Crystal  Space group  Method  Powder SHG coefficient [pm/V]  Largest second-harmonic generation d coefficient for all-parallel polarisations [pm/V]  Nonlinear optical Miller delta δM [pm/V]
ZnTiS₃O₁₂  R3c  DFT (r2SCAN)  4.21  6.09  0.417
high-pressure orthorhombic iron tetraphosphide  -  DFT (r2SCAN)  41.2  56.3  0.010
AuAgY₂O₄  P6̄m2  DFT (r2SCAN)  0.38  0.55  0.007
C4H12AgNS5  Cc  DFT (r2SCAN)  8.12  18.6  0.524
Be₃SrO₄  P6̄2c  DFT (r2SCAN)  0.55  0.79  0.071
ordered CuGaTe₀.₅S₁.₅  C2  DFT (r2SCAN)  38.9  68.4  0.090
AlZnLa₃S₇  P6₃  DFT (r2SCAN)  2.65  3.04  0.020
ZnLa₆Ge₂S₁₄  P3  DFT (r2SCAN)  4.35  5.36  0.026